First-principles data

- C16H16Ag2F6N2O6S4 (space group P-1, triclinic): r2SCAN+rVV10 field gradient Vzz (Ag) -14.4 ×10²¹ V/m², field gradient's asymmetry (Ag) 0.17, field gradient Vzz (N) -6.54 ×10²¹ V/m², field gradient's asymmetry (N) 0.07, quadrupole coupling size (N) 3.23 MHz, highest NQR line (N) 2.48 MHz
- MgAgAl4 (space group C2/m): r2SCAN meta-GGA field gradient Vzz (Mg) 0.19 ×10²¹ V/m², field gradient's asymmetry (Mg) 0.18, quadrupole coupling size (Mg) 0.906 MHz, highest NQR line (Mg) 0.270 MHz, field gradient Vzz (Ag) -1.09 ×10²¹ V/m², field gradient's asymmetry (Ag) 0.51
- AlGaZnTe3Se (space group P1, triclinic): r2SCAN+rVV10 field gradient Vzz (Zn) 0.57 ×10²¹ V/m², field gradient's asymmetry (Zn) 0.81, quadrupole coupling size (Zn) 1.68 MHz, highest NQR line (Zn) 0.459 MHz, field gradient Vzz (Ga) -0.55 ×10²¹ V/m², field gradient's asymmetry (Ga) 0.72
- Co8Mn3Si5 (space group Pm-3m, cubic): r2SCAN meta-GGA field gradient Vzz (Mn) 0.63 ×10²¹ V/m², field gradient's asymmetry (Mn) 0.00, quadrupole coupling size (Mn) 4.99 MHz, highest NQR line (Mn) 1.50 MHz, field gradient Vzz (Co) 1.64 ×10²¹ V/m², field gradient's asymmetry (Co) 0.00
- Al3ZnY (space group I4mm, tetragonal): r2SCAN meta-GGA field gradient Vzz (Y) 3.45 ×10²¹ V/m², field gradient's asymmetry (Y) 0.00, field gradient Vzz (Zn) -0.30 ×10²¹ V/m², field gradient's asymmetry (Zn) 0.00, quadrupole coupling size (Zn) 0.898 MHz, highest NQR line (Zn) 0.269 MHz
- NdCu4Au (space group F-43m): r2SCAN meta-GGA field gradient Vzz (Nd) 0.00 ×10²¹ V/m², field gradient Vzz (Cu) -3.79 ×10²¹ V/m², field gradient's asymmetry (Cu) 0.00, quadrupole coupling size (Cu) 20.2 MHz, highest NQR line (Cu) 10.1 MHz, field gradient Vzz (Au) 0.00 ×10²¹ V/m²
- Li2Rh (space group P6/mmm): r2SCAN meta-GGA field gradient Vzz (Li) 0.12 ×10²¹ V/m², field gradient's asymmetry (Li) 0.00, quadrupole coupling size (Li) 0.114 MHz, highest NQR line (Li) 0.057 MHz, field gradient Vzz (Rh) 16.4 ×10²¹ V/m², field gradient's asymmetry (Rh) 0.00
- La2Pd3Al4Ge (space group P-4m2): r2SCAN meta-GGA field gradient Vzz (La) 6.84 ×10²¹ V/m², field gradient's asymmetry (La) 0.94, quadrupole coupling size (La) 34.1 MHz, highest NQR line (La) 6.61 MHz, field gradient Vzz (Ge) -11.1 ×10²¹ V/m², field gradient's asymmetry (Ge) 0.00
- CuCeKCl6 (space group C2/c, monoclinic): r2SCAN+rVV10 field gradient Vzz (K) -0.80 ×10²¹ V/m², field gradient's asymmetry (K) 0.25, quadrupole coupling size (K) 1.16 MHz, highest NQR line (K) 0.587 MHz, field gradient Vzz (Cu) -11.3 ×10²¹ V/m², field gradient's asymmetry (Cu) 0.02
- MgP4 (space group P41212): r2SCAN meta-GGA field gradient Vzz (Mg) 1.97 ×10²¹ V/m², field gradient's asymmetry (Mg) 0.03, quadrupole coupling size (Mg) 9.48 MHz, highest NQR line (Mg) 2.84 MHz
- In8PdCa2 (space group P4/mmm, tetragonal): r2SCAN meta-GGA field gradient Vzz (Ca) 0.15 ×10²¹ V/m², field gradient's asymmetry (Ca) 0.00, quadrupole coupling size (Ca) 0.147 MHz, highest NQR line (Ca) 0.031 MHz, field gradient Vzz (Pd) -0.77 ×10²¹ V/m², field gradient's asymmetry (Pd) 0.00
- BNH2F2 (space group Cmc2_1, orthorhombic): r2SCAN+rVV10 field gradient Vzz (B) -0.46 ×10²¹ V/m², field gradient's asymmetry (B) 0.72, quadrupole coupling size (B) 0.448 MHz, highest NQR line (B) 0.242 MHz, field gradient Vzz (N) 2.22 ×10²¹ V/m², field gradient's asymmetry (N) 0.93